Compound; Space group; Functional; Remark; Result
Fe3Co4Ga; Im-3m; r2SCAN; -; net moment 14.89 μB/formula unit
K3NaCu2As2; Pmm2, orthorhombic; r2SCAN; -; magnetic moment 0.00 μB/formula unit
Mn6SiB; Pmc2_1, orthorhombic; r2SCAN; -; total spin moment per formula unit 0.00 μB
CoSCl; P63mc; r2SCAN+rVV10; -; net moment per formula unit 0.00 μB
Pb3Cd4Te5F4; P-4m2, tetragonal; r2SCAN+rVV10; -; total magnetic moment 0.00 μB per formula unit
Ca2SeS; P-4m2, tetragonal; r2SCAN+rVV10; -; net moment 0.00 μB per formula unit
TiWO4; I4_1md, tetragonal; r2SCAN; -; magnetic moment 0.00 μB per formula unit
LiCrF6; R-3, rhombohedral; r2SCAN+U; the magnetic order is undecided; magnetic moment 1.00 μB/formula unit
Cd2SnGeAs4; I-4, tetragonal; r2SCAN+rVV10; -; total magnetic moment 0.00 μB per formula unit
TiTa2C3; P63/mmc; r2SCAN; -; total magnetic moment 0.00 μB per formula unit
Pd3Pt3GeSb2; P-62m, hexagonal; LDA; -; total spin moment per formula unit 0.00 μB
Eu3MgSi2O8; P2_1/c, monoclinic; r2SCAN; the magnetic order is undecided; total spin moment 21.0 μB/formula unit